Ba(110) on ThO2(111) (fluorite structure)
functional: r²SCAN+rVV10
spacing: 2.64 Å

AgMg(110) on a diamond-type C(001) substrate
functional: r²SCAN+rVV10
spacing: 1.77 Å

Ag(111) on a corundum-type Al2O3(01−12) substrate
functional: r²SCAN+rVV10
spacing: 2.38 Å

Ni(111) on a LiYF4(101) substrate
functional: r²SCAN+rVV10
spacing: 2.10 Å

Pb(111) on SrF2(111) (fluorite structure)
functional: r²SCAN+rVV10
spacing: 3.05 Å

Pd(111) on a NaTaO3(001) substrate
functional: r²SCAN+rVV10
spacing: 1.97 Å

W(110) on a MgO(110) substrate
functional: r²SCAN+rVV10
spacing: 2.25 Å

Cu(001) on TiO2-ended SrTiO3(001) (cubic perovskite structure)
functional: r²SCAN+rVV10
spacing: 2.09 Å